DFT results

- LaAu2Zn2B (space group P4/mmm): AM05 cell volume (6 atoms) 105.9 Å³
- Sc5BN6 (space group P3m1): r2SCAN cell volume 158.8 Å³, number of formula units Z 1, volume per atom 13.24 Å³